Calculations on Fe5Si3 (Cmmm) with DFT-PBEsol (remark: other calculations of this phase find no net moment) yield a total magnetic moment of 3.94 μB per formula unit.

With r2SCAN+rVV10, we obtain for SnS2 (I-42d, no. 122) a net moment per formula unit of 0.00 μB.

Calculations on Al2CuCo (P4/mmm, no. 123) with DFT-PBEsol yield a net moment per formula unit of 0.27 μB.

Calculations on C4H12I2CuN20 (P4nc, no. 104) with HISS (remark: another spin order may be lower) yield a net moment per formula unit of 1.00 μB.